HSE06 with spin–orbit coupling predicts that hole-type charge carriers in wurtzite BP (P63mc) has a Seebeck coefficient at 600 K (doping 1e+18 per cm³) of 532 μV/K, a Seebeck coefficient at 600 K (doping 1e+19 per cm³) of 336 μV/K and a Seebeck coefficient at 600 K (doping 1e+20 per cm³) of 155 μV/K. r²SCAN with spin–orbit coupling predicts that free carriers (electrons) in triclinic Cu2ZnSnSeS3 (P1) (remark: The undoped crystal's own electrons and holes change the coefficient by 10 μV/K or more up to 10¹⁸ per cm³ at 600 K and up to 10¹⁹ at 900 K, and the second set's often at heavier doping and lower temperature too. Those values hang on the gap, and on giving electrons and holes the same relaxation time. r2SCAN usually makes a gap too narrow. HSE06 gives these bands a gap of 1.16 eV) has a Seebeck coefficient at 600 K (doping 1e+18 per cm³) of -269 μV/K, a Seebeck coefficient at 600 K (doping 1e+19 per cm³) of -151 μV/K and a Seebeck coefficient at 600 K (doping 1e+20 per cm³) of -94 μV/K. HSE06 with spin–orbit coupling predicts that hole-type charge carriers in tetragonal SrAu2O4 (I41/a) has a Seebeck coefficient at 600 K (doping 1e+18 per cm³) of 820 μV/K, a Seebeck coefficient at 600 K (doping 1e+19 per cm³) of 622 μV/K, a Seebeck coefficient at 600 K (doping 1e+20 per cm³) of 425 μV/K and a Seebeck coefficient at 600 K (doping 1e+21 per cm³) of 240 μV/K. r²SCAN with spin–orbit coupling predicts that holes in Li2SeO4·H2O (P21) (remark: The holes are so heavy that they may hop rather than move in bands, which the calculation assumes) has a Seebeck coefficient at 600 K (doping 1e+18 per cm³) of 868 μV/K, a Seebeck coefficient at 600 K (doping 1e+19 per cm³) of 670 μV/K, a Seebeck coefficient at 600 K (doping 1e+20 per cm³) of 472 μV/K and a Seebeck coefficient at 600 K (doping 1e+21 per cm³) of 273 μV/K. HSE06 with spin–orbit coupling gives free carriers (electrons) in tetragonal Zr2Pt2InSb (I-42d) a Seebeck coefficient at 600 K (doping 1e+18 per cm³) of -666 μV/K, a Seebeck coefficient at 600 K (doping 1e+19 per cm³) of -468 μV/K, a Seebeck coefficient at 600 K (doping 1e+20 per cm³) of -271 μV/K and a Seebeck coefficient at 600 K (doping 1e+21 per cm³) of -94 μV/K. r²SCAN with spin–orbit coupling gives hole-type charge carriers in triclinic Bi2MgF12 (P-1) (remark: The holes are so heavy that they may hop rather than move in bands, which the calculation assumes) a Seebeck coefficient at 600 K (doping 1e+18 per cm³) of 861 μV/K, a Seebeck coefficient at 600 K (doping 1e+19 per cm³) of 663 μV/K, a Seebeck coefficient at 600 K (doping 1e+20 per cm³) of 464 μV/K and a Seebeck coefficient at 600 K (doping 1e+21 per cm³) of 269 μV/K. r²SCAN with spin–orbit coupling predicts that hole-type charge carriers in rhombohedral InTe (R-3m) (remark: The undoped crystal's own electrons and holes change the coefficient by 10 μV/K or more up to 10¹⁸ per cm³ at 600 K and up to 10¹⁹ at 900 K, and the second set's often at heavier doping and lower temperature too. Those values hang on the gap, and on giving electrons and holes the same relaxation time. r2SCAN usually makes a gap too narrow. HSE06 gives these bands a gap of 0.84 eV) has a Seebeck coefficient at 600 K (doping 1e+18 per cm³) of 432 μV/K, a Seebeck coefficient at 600 K (doping 1e+19 per cm³) of 261 μV/K and a Seebeck coefficient at 600 K (doping 1e+20 per cm³) of 105 μV/K. r²SCAN with spin–orbit coupling predicts that electrons in BaTa2O6 (P-31m) (remark: The electrons are so heavy that they may hop rather than move in bands, which the calculation assumes) has a Seebeck coefficient at 600 K (doping 1e+18 per cm³) of -883 μV/K, a Seebeck coefficient at 600 K (doping 1e+19 per cm³) of -684 μV/K, a Seebeck coefficient at 600 K (doping 1e+20 per cm³) of -486 μV/K and a Seebeck coefficient at 600 K (doping 1e+21 per cm³) of -287 μV/K. HSE06 with spin–orbit coupling predicts that hole-type charge carriers in orthorhombic Ba3GeS5 (Pnma) has a Seebeck coefficient at 600 K (doping 1e+18 per cm³) of 712 μV/K, a Seebeck coefficient at 600 K (doping 1e+19 per cm³) of 514 μV/K, a Seebeck coefficient at 600 K (doping 1e+20 per cm³) of 318 μV/K and a Seebeck coefficient at 600 K (doping 1e+21 per cm³) of 132 μV/K. HSE06 with spin–orbit coupling predicts that free carriers (electrons) in rhombohedral Sr3Lu4O9 (R3) has a Seebeck coefficient at 600 K (doping 1e+18 per cm³) of -471 μV/K, a Seebeck coefficient at 600 K (doping 1e+19 per cm³) of -276 μV/K and a Seebeck coefficient at 600 K (doping 1e+20 per cm³) of -108 μV/K. r²SCAN with spin–orbit coupling predicts that hole-type charge carriers in rhombohedral Ag2ZrTeO6 (R-3) has a Seebeck coefficient at 600 K (doping 1e+18 per cm³) of 832 μV/K, a Seebeck coefficient at 600 K (doping 1e+19 per cm³) of 634 μV/K, a Seebeck coefficient at 600 K (doping 1e+20 per cm³) of 436 μV/K and a Seebeck coefficient at 600 K (doping 1e+21 per cm³) of 241 μV/K. r²SCAN with spin–orbit coupling gives holes in Ag2PdP2O7 (C2/c) (remark: The undoped crystal's own electrons and holes change the coefficient by 10 μV/K or more up to 10¹⁸ per cm³ at 900 K, and the second set's often at heavier doping and lower temperature too. Those values hang on the gap, and on giving electrons and holes the same relaxation time. r2SCAN usually makes a gap too narrow. HSE06 gives these bands a gap of 3.13 eV) a Seebeck coefficient at 600 K (doping 1e+18 per cm³) of 737 μV/K, a Seebeck coefficient at 600 K (doping 1e+19 per cm³) of 538 μV/K, a Seebeck coefficient at 600 K (doping 1e+20 per cm³) of 342 μV/K and a Seebeck coefficient at 600 K (doping 1e+21 per cm³) of 151 μV/K. HSE06 with spin–orbit coupling predicts that free carriers (electrons) in monoclinic BiS2 (P21) has a Seebeck coefficient at 600 K (doping 1e+18 per cm³) of -491 μV/K, a Seebeck coefficient at 600 K (doping 1e+19 per cm³) of -298 μV/K, a Seebeck coefficient at 600 K (doping 1e+20 per cm³) of -141 μV/K and a Seebeck coefficient at 600 K (doping 1e+21 per cm³) of -65 μV/K. HSE06 with spin–orbit coupling predicts that free carriers (electrons) in orthorhombic CaMgO2 (Pnma) has a Seebeck coefficient at 600 K (doping 1e+18 per cm³) of -473 μV/K, a Seebeck coefficient at 600 K (doping 1e+19 per cm³) of -279 μV/K and a Seebeck coefficient at 600 K (doping 1e+20 per cm³) of -113 μV/K. HSE06 with spin–orbit coupling gives hole-type charge carriers in rhombohedral Sr2Pd3O8 (R-3m) a Seebeck coefficient at 600 K (doping 1e+18 per cm³) of 727 μV/K, a Seebeck coefficient at 600 K (doping 1e+19 per cm³) of 529 μV/K, a Seebeck coefficient at 600 K (doping 1e+20 per cm³) of 332 μV/K and a Seebeck coefficient at 600 K (doping 1e+21 per cm³) of 146 μV/K. HSE06 with spin–orbit coupling predicts that hole-type charge carriers in double perovskite Ba2ScTaO6 has a Seebeck coefficient at 600 K (doping 1e+18 per cm³) of 815 μV/K, a Seebeck coefficient at 600 K (doping 1e+19 per cm³) of 617 μV/K, a Seebeck coefficient at 600 K (doping 1e+20 per cm³) of 419 μV/K and a Seebeck coefficient at 600 K (doping 1e+21 per cm³) of 223 μV/K. r²SCAN with spin–orbit coupling gives free carriers (electrons) in monoclinic LaAgSnTe3 (P21/m) (remark: The undoped crystal's own electrons and holes change the coefficient by 10 μV/K or more up to 10¹⁸ per cm³ at 900 K, and the second set's often at heavier doping and lower temperature too. Those values hang on the gap, and on giving electrons and holes the same relaxation time. r2SCAN usually makes a gap too narrow. HSE06 gives these bands a gap of 1.11 eV) a Seebeck coefficient at 600 K (doping 1e+18 per cm³) of -626 μV/K, a Seebeck coefficient at 600 K (doping 1e+19 per cm³) of -429 μV/K, a Seebeck coefficient at 600 K (doping 1e+20 per cm³) of -240 μV/K and a Seebeck coefficient at 600 K (doping 1e+21 per cm³) of -79 μV/K. HSE06 with spin–orbit coupling gives free carriers (electrons) in monoclinic TlHPO3 (P21/c) a Seebeck coefficient at 600 K (doping 1e+18 per cm³) of -664 μV/K, a Seebeck coefficient at 600 K (doping 1e+19 per cm³) of -466 μV/K, a Seebeck coefficient at 600 K (doping 1e+20 per cm³) of -273 μV/K and a Seebeck coefficient at 600 K (doping 1e+21 per cm³) of -104 μV/K. HSE06 with spin–orbit coupling predicts that hole-type charge carriers in tetragonal LaBiO4 (I41/a) has a Seebeck coefficient at 600 K (doping 1e+18 per cm³) of 830 μV/K, a Seebeck coefficient at 600 K (doping 1e+19 per cm³) of 632 μV/K and a Seebeck coefficient at 600 K (doping 1e+21 per cm³) of 234 μV/K. HSE06 with spin–orbit coupling gives hole-type charge carriers in olivine-type Ca2SnS4 a Seebeck coefficient at 600 K (doping 1e+18 per cm³) of 657 μV/K, a Seebeck coefficient at 600 K (doping 1e+19 per cm³) of 460 μV/K, a Seebeck coefficient at 600 K (doping 1e+20 per cm³) of 270 μV/K and a Seebeck coefficient at 600 K (doping 1e+21 per cm³) of 112 μV/K. HSE06 with spin–orbit coupling gives free carriers (electrons) in monoclinic LaTiTaO6 (C2) (remark: The electrons are so heavy that they may hop rather than move in bands, which the calculation assumes) a Seebeck coefficient at 600 K (doping 1e+18 per cm³) of -798 μV/K, a Seebeck coefficient at 600 K (doping 1e+19 per cm³) of -600 μV/K, a Seebeck coefficient at 600 K (doping 1e+20 per cm³) of -402 μV/K and a Seebeck coefficient at 600 K (doping 1e+21 per cm³) of -206 μV/K. HSE06 with spin–orbit coupling predicts that free carriers (electrons) in trigonal GeAs4Se7 (P-3m1) has a Seebeck coefficient at 600 K (doping 1e+18 per cm³) of -407 μV/K, a Seebeck coefficient at 600 K (doping 1e+19 per cm³) of -224 μV/K, a Seebeck coefficient at 600 K (doping 1e+20 per cm³) of -110 μV/K and a Seebeck coefficient at 600 K (doping 1e+21 per cm³) of -101 μV/K. HSE06 with spin–orbit coupling gives hole-type charge carriers in rhombohedral In2O3 a Seebeck coefficient at 600 K (doping 1e+18 per cm³) of 895 μV/K, a Seebeck coefficient at 600 K (doping 1e+19 per cm³) of 697 μV/K, a Seebeck coefficient at 600 K (doping 1e+20 per cm³) of 499 μV/K and a Seebeck coefficient at 600 K (doping 1e+21 per cm³) of 302 μV/K. HSE06 with spin–orbit coupling predicts that hole-type charge carriers in tetragonal Sr2GaNbO6 (I4/m) has a Seebeck coefficient at 600 K (doping 1e+18 per cm³) of 796 μV/K, a Seebeck coefficient at 600 K (doping 1e+19 per cm³) of 597 μV/K, a Seebeck coefficient at 600 K (doping 1e+20 per cm³) of 400 μV/K and a Seebeck coefficient at 600 K (doping 1e+21 per cm³) of 206 μV/K.